Simulation summary

amorphous Al25Hf12.5O62.5, Al-on-Hf antisite
functional: hybrid DFT (HSE06)
remark: this method missed its lab check; a learned potential made the glass; only 3 of 6 sites gave a value
standard deviation of the vertical 0 → -1 trap level above the valence band edge, taken over sites: 0.13 eV

amorphous Hf33.33O66.67, C-for-O substitution
functional: hybrid DFT (HSE06)
remark: this method missed its lab check; a learned potential made the glass; only 3 of 6 sites gave a value
standard deviation of the vertical +2 → +1 trap level above the valence band edge, taken over sites: 1.07 eV

amorphous LaAlO3, N on O's site
functional: hybrid DFT (HSE06)
remark: this method missed its lab check; a learned potential made the glass; only 2 of 6 sites gave a value
standard deviation of the vertical +1 → 0 trap level above the valence band edge, taken over sites: 2.03 eV

amorphous O60Sc40, Zr-for-Sc substitution
functional: hybrid DFT (HSE06)
remark: this method missed its lab check; a learned potential made the glass
standard deviation of the vertical 0 → +1 trap level above the valence band edge, taken over sites: 0.29 eV
standard deviation of the vertical -1 → 0 trap level above the valence band edge, taken over sites: 0.28 eV

amorphous O66.67Si33.33, electrons trapped by the film itself
functional: hybrid DFT (HSE06)
remark: this method missed its lab check; a learned potential made the glass; HSE06 spreads holes too much in silica; only 2 of 6 sites gave a value
standard deviation of the vertical -1 → -2 trap level above the valence band edge, taken over sites: 0.49 eV

amorphous N40O20Si40, Cl-for-O substitution
functional: hybrid DFT (HSE06)
remark: this method missed its lab check in oxides; a learned potential made the glass
standard deviation of the vertical 0 → +1 trap level above the valence band edge, taken over sites: 0.34 eV

amorphous N18.18O45.45Si36.36, Al-for-Si substitution
functional: hybrid DFT (HSE06)
remark: this method missed its lab check in oxides; a learned potential made the glass; HSE06 spreads holes too much in silica
standard deviation of the vertical 0 → -1 trap level above the valence band edge, taken over sites: 0.26 eV

amorphous Ge33.33O66.67, Re-for-Ge substitution
functional: hybrid DFT (HSE06)
remark: this method missed its lab check; a learned potential made the glass
standard deviation of the vertical +2 → +1 trap level above the valence band edge, taken over sites: 0.48 eV
standard deviation of the vertical +1 → +2 trap level above the valence band edge, taken over sites: 0.10 eV
standard deviation of the vertical +1 → 0 trap level above the valence band edge, taken over sites: 0.24 eV
standard deviation of the vertical 0 → +1 trap level above the valence band edge, taken over sites: 0.30 eV
standard deviation of the vertical 0 → -1 trap level above the valence band edge, taken over sites: 0.31 eV
standard deviation of the vertical -1 → 0 trap level above the valence band edge, taken over sites: 0.24 eV

amorphous Y2O3, H on O's site
functional: hybrid DFT (HSE06)
remark: this method missed its lab check; a learned potential made the glass
standard deviation of the vertical 0 → +1 trap level above the valence band edge, taken over sites: 0.55 eV
standard deviation of the vertical -1 → 0 trap level above the valence band edge, taken over sites: 0.33 eV

amorphous N0.5714Si0.4286, Lu-for-Si substitution
functional: hybrid DFT (HSE06)
remark: this method missed its lab check in oxides; a learned potential made the glass; only 3 of 6 sites gave a value
standard deviation of the vertical 0 → -1 trap level above the valence band edge, taken over sites: 0.42 eV

amorphous InGaZnO (atomic ratio In:Ga:Zn:O = 14.3:14.3:14.3:57.1), Ca-on-Zn substitution (CaZn)
functional: hybrid DFT (HSE06)
remark: this method missed its lab check; a learned potential made the glass; only 3 of 6 sites gave a value
standard deviation of the vertical +1 → 0 trap level above the valence band edge, taken over sites: 0.48 eV

amorphous Hf18.18N18.18O45.45Si18.18, Se-for-Si substitution
functional: hybrid DFT (HSE06)
remark: this method missed its lab check in oxides; a learned potential made the glass; only 3 of 6 sites gave a value
standard deviation of the vertical 0 → -1 trap level above the valence band edge, taken over sites: 0.17 eV

amorphous O66.67Zr33.33, interstitial Cu
functional: hybrid DFT (HSE06)
remark: this method missed its lab check; a learned potential made the glass; only 3 of 6 sites gave a value; often inside a band
standard deviation of the vertical +2 → +3 trap level above the valence band edge, taken over sites: 0.21 eV

amorphous Al50N50, Yb-for-Al substitution
functional: hybrid DFT (HSE06)
remark: this method missed its lab check in oxides; a learned potential made the glass
standard deviation of the vertical -1 → 0 trap level above the valence band edge, taken over sites: 0.25 eV

amorphous La40O60, P-for-O substitution
functional: hybrid DFT (HSE06)
remark: this method missed its lab check; a learned potential made the glass; only 2 of 4 sites gave a value; often inside a band
standard deviation of the vertical +1 → 0 trap level above the valence band edge, taken over sites: 0.08 eV

amorphous ZrSiO4, interstitial N
functional: hybrid DFT (HSE06)
remark: this method missed its lab check; a learned potential made the glass
standard deviation of the vertical -3 → -2 trap level above the valence band edge, taken over sites: 0.35 eV

amorphous O60Sr20Ti20, O self-interstitial
functional: hybrid DFT (HSE06)
remark: this method missed its lab check; a learned potential made the glass; only 3 of 6 sites gave a value; often inside a band
standard deviation of the vertical 0 → +1 trap level above the valence band edge, taken over sites: 0.06 eV